According to GGA-PBEsol, Os (osmium) (P6_3/mmc, hexagonal) has a unit-cell volume (2 atoms) of 27.81 Å³.
According to PET-OMat-S (machine-learned potential), ZrGeSiO6 (P2, monoclinic) has a unit cell volume of 167.3 Å³ and a number of atoms in the cell of 9.